Calculated properties

Calculations on Sn2P3O10 (space group Cm) with MACE-MPA-0 (machine-learned potential) (remark: doubtful: it relaxed to a cell whose proportions differ from the given one's by over 8%) yield a unit cell volume of 468.6 Å³ and a number of atoms in the cell of 30.
With DFT-r2SCAN, we obtain for LaPdSiH (space group P4/nmm) a unit cell volume (8 atoms) of 138.3 Å³.
Calculations on wurtzite InAs (space group P63mc) with r2SCANh yield a unit cell volume of 113.0 Å³ and a number of atoms in the cell of 4.
Calculations on SnTe (space group Pnma) with rev-vdW-DF2 yield a unit cell volume of 257.3 Å³ and a number of atoms in the cell of 8.
Calculations on PdPtTe2 (space group P-3m1) with r2SCAN+rVV10 yield a unit cell volume of 86.24 Å³, a number of atoms in the cell of 4 and a volume per atom of 21.56 Å³.
Calculations on Na2MgMn3O8 (space group R-3m) with PBE+U yield a unit cell volume (hexagonal axes) of 478.8 Å³, a number of atoms in the cell of 42 and a volume per atom of 11.40 Å³.
Calculations on ZrS (space group P4/nmm) with DFT-PBEsol yield a unit cell volume (Z = 2) of 68.87 Å³ and a volume per atom of 17.22 Å³.
Calculations on GaAlAsSb (space group P3m1) with PBE+D3(BJ) yield a unit cell volume (4 atoms) of 102.9 Å³.
Calculations on C40 vanadium disilicide (space group P6422) with SCAN yield a unit cell volume (Z = 3) of 112.3 Å³.
With DFT-PBEsol, we obtain for TaNb3Ti2C3 (space group P3m1) a unit cell volume of 120.5 Å³ and a number of atoms in the cell of 9.
With r2SCAN+rVV10, we obtain for La5CoAu2 (space group Pbam) a unit cell volume of 455.4 Å³ and a number of formula units Z of 2.
Calculations on K2ZnTe2 (space group Ibam) with PET-OMat-S (machine-learned potential) yield a unit cell volume (Z = 4) of 738.2 Å³.
With DFT-PBEsol, we obtain for Ba2SrCaSeS3 (space group Pm) a unit cell volume (8 atoms) of 230.0 Å³ and a volume per atom of 28.75 Å³.
Calculations on Sr2TiSnO6 (space group P4/mmm) with DFT-r2SCAN yield a unit cell volume of 127.4 Å³, a number of formula units Z of 1 and a volume per atom of 12.74 Å³.
Calculations on Ba4ZnO (space group P4/nmm) with DFT-r2SCAN yield a unit cell volume of 456.1 Å³ and a number of formula units Z of 2.
With rVV10, we obtain for yttrium bromide (space group R-3) a unit cell volume (hexagonal axes) of 820.7 Å³, a number of formula units Z of 6 and a volume per atom of 34.20 Å³.
With DFT-r2SCAN, we obtain for NaSc6OsBr12 (space group R-3) a unit cell volume (hexagonal axes, Z = 3) of 1678 Å³.
With DFT-r2SCAN, we obtain for calcium nitride chloride (space group R-3m) a unit cell volume (hexagonal axes, 12 atoms) of 228.5 Å³ and a volume per atom of 19.04 Å³.
Calculations on VCo4Al5 (space group P4/mmm) with DFT-r2SCAN yield a unit cell volume (10 atoms) of 118.3 Å³ and a volume per atom of 11.83 Å³.
With DFT-PBEsol, we obtain for Zn3Se2Te (space group C222) a unit cell volume of 579.1 Å³ and a number of formula units Z of 4.
With DFT-r2SCAN, we obtain for Ni2Sb3 (space group R-3c) a unit cell volume (hexagonal axes) of 591.0 Å³ and a number of formula units Z of 6.
With PET-MAD-S 1.6 (machine-learned potential), we obtain for AgY2ScC (space group P4/mmm) a unit cell volume (5 atoms) of 107.7 Å³ and a volume per atom of 21.53 Å³.
Calculations on LaAuIn (space group P-6m2) with DFT-r2SCAN yield a unit cell volume (6 atoms) of 156.5 Å³.
Calculations on Ag2ScAlO4 (space group P-3m1) with revPBE yield a unit cell volume of 104.8 Å³ and a number of formula units Z of 1.